Computed values

BeZn2Se2Te (space group P3m1) was studied in PET-OMat-S+D3(BJ) (machine-learned potential), where its cell volume equals 134.1 Å³ and its number of atoms in the cell equals 6.

RuRhAl2 (space group Pm) was studied in GGA-PBEsol, where its unit-cell volume equals 157.5 Å³ and its number of formula units Z equals 3.

KAg2VS4 (space group I-42m) was studied in r²SCAN+rVV10, where its unit cell volume equals 364.5 Å³ and its number of formula units Z equals 2.

Within r²SCAN+rVV10, zinc blende BeSe (space group F-43m, No. 216) is found to have a cell volume (8 atoms) of 136.5 Å³.

In5N2PSbAs (space group Cm, No. 8) was studied in rev-vdW-DF2, where its unit cell volume equals 474.1 Å³ and its number of formula units Z equals 2.

LuYAu2Si2 (space group P-6m2, No. 187) was studied in r²SCAN, where its unit cell volume (6 atoms) equals 118.1 Å³.

RbBiO3 (space group Pm-3m, No. 221) was studied in r²SCAN, where its volume of the unit cell equals 76.80 Å³ and its number of formula units Z equals 1.

Within r²SCAN, ThZnGa2 (space group Cmcm) is found to have a cell volume V of 321.0 Å³ and a number of atoms in the cell of 16.

SnZr2CGe2 (space group I-4m2) was studied in LAK, where its cell volume V equals 297.3 Å³, its number of atoms in the cell equals 12 and its volume per atom equals 24.77 Å³.

Within r²SCAN, KAu2P (space group I-42d, No. 122) is found to have a unit cell volume of 489.1 Å³ and a number of atoms in the cell of 16.

orthorhombic GdScO3 was studied in r²SCAN, where its cell volume V equals 250.0 Å³ and its number of formula units Z equals 4.

Within r²SCAN-L, Sc2MgO4 (space group R3m) is found to have a volume of the conventional unit cell (hexagonal axes, 21 atoms) of 255.0 Å³.

Ba3LaY3O9 (space group R3, No. 146) was studied in GGA-PBEsol, where its unit cell volume (hexagonal axes) equals 833.0 Å³ and its number of atoms in the cell equals 48.

Cs4Na2SbP (space group P-6m2) was studied in GGA-PBEsol, where its volume of the unit cell equals 320.5 Å³ and its number of formula units Z equals 1.

Ga5N2As2Sb (space group R3m, No. 160) was studied in GGA-PBEsol, where its volume of the conventional unit cell (hexagonal axes, Z = 3) equals 565.1 Å³.

Within r²SCAN, HfIr3B (space group Pm-3m) is found to have a volume of the unit cell (Z = 1) of 70.80 Å³ and a volume per atom of 14.16 Å³.